crystal & symmetry & theory & NV (300 K) [per cm³] & E(VB) − E(VB−1) in the spin channel of the valence-band maximum [eV] & E_VBM − E_VBM(opposite spin) [eV] \\
\hline
La₂CrSbO₇ & Imma, orthorhombic & r2SCAN+U & 3.8e+19 & 0.43 & 1.24 \\